Calculated properties

monoclinic rubidium nickel rhodium sulfide RbNiRhS3 [P2_1/m]; DFT-r2SCAN; modulus of the nickel nuclear quadrupole coupling e²Qq/h 16.7 MHz; Ni NQR frequency ν_NQR (highest line) 8.55 MHz; electric field gradient (EFG) V_zz at rhodium nuclei 1.78 ×10²¹ V/m²; Rh quadrupolar asymmetry parameter η_Q 0.76
monoclinic NaCr(SeO4)2 [C2/m]; DFT-r2SCAN; modulus of the chromium nuclear quadrupole coupling e²Qq/h 6.09 MHz; Cr NQR frequency ν_NQR (highest line) 3.15 MHz; electric field gradient (EFG) V_zz at selenium nuclei -6.28 ×10²¹ V/m²; Se quadrupolar asymmetry parameter η_Q 0.29
BaPtZn2P [I4mm]; DFT-r2SCAN; modulus of the zinc nuclear quadrupole coupling e²Qq/h 9.35 MHz; Zn NQR frequency ν_NQR (highest line) 2.54 MHz; electric field gradient (EFG) V_zz at phosphorus nuclei 2.65 ×10²¹ V/m²; P quadrupolar asymmetry parameter η_Q 0.00
NiPdCu4 [P4/mmm]; DFT-r2SCAN; modulus of the palladium nuclear quadrupole coupling e²Qq/h 51.5 MHz; Pd NQR frequency ν_NQR (highest line) 15.5 MHz
monoclinic Sr2Pt2In intermetallic [C2/c]; DFT-r2SCAN; modulus of the indium nuclear quadrupole coupling e²Qq/h 113 MHz; In NQR frequency ν_NQR (highest line) 18.8 MHz
tetragonal MgTi2Pt2CuZn2 [P-4m2]; DFT-r2SCAN; modulus of the titanium nuclear quadrupole coupling e²Qq/h 0.617 MHz; Ti NQR frequency ν_NQR (highest line) 0.129 MHz; electric field gradient (EFG) V_zz at copper nuclei 1.10 ×10²¹ V/m²; Cu quadrupolar asymmetry parameter η_Q 0.00; modulus of the copper nuclear quadrupole coupling e²Qq/h 5.86 MHz; Cu NQR frequency ν_NQR (highest line) 2.93 MHz
Ca2MgSn9 [P4/mmm]; DFT-r2SCAN; modulus of the magnesium nuclear quadrupole coupling e²Qq/h 0.331 MHz; Mg NQR frequency ν_NQR (highest line) 0.099 MHz
LaPdCuGe2 [P4/nmm]; DFT-r2SCAN; modulus of the palladium nuclear quadrupole coupling e²Qq/h 34.0 MHz; Pd NQR frequency ν_NQR (highest line) 10.2 MHz; electric field gradient (EFG) V_zz at copper nuclei -1.34 ×10²¹ V/m²; Cu quadrupolar asymmetry parameter η_Q 0.00; modulus of the copper nuclear quadrupole coupling e²Qq/h 7.11 MHz; Cu NQR frequency ν_NQR (highest line) 3.55 MHz